[HISS] Zr2CoNi [P2_1/m, No. 11]: conventional cell volume = 127.9 Å³, number of atoms in the cell = 8, volume per atom = 15.99 Å³
[r²SCAN] aluminium tantalate [Cmmm, No. 65]: volume of the unit cell = 124.0 Å³, number of formula units Z = 2, volume per atom = 10.33 Å³
[PBEsol] ScFeGa5 [P4/mmm]: unit cell volume (7 atoms) = 109.5 Å³, volume per atom = 15.64 Å³
[r²SCAN+rVV10] CaPbSe2 [R-3m]: unit cell volume (hexagonal axes) = 331.0 Å³, number of formula units Z = 3
[r²SCAN] triclinic rubidium niobate: cell volume = 349.4 Å³, number of formula units Z = 4
[r²SCAN] TiFeB [P-62m, No. 189]: unit cell volume = 90.63 Å³, number of formula units Z = 3
[PBEsol] La2Pd6Sn [P-3m1, No. 164]: unit-cell volume = 174.8 Å³, number of atoms in the cell = 9
[PET-OMat (a learned potential that was trained on PBE), at its own relaxed structure and not DFT's] C14 HfAl2 [P63/mmc]: unit cell volume (Z = 4) = 207.6 Å³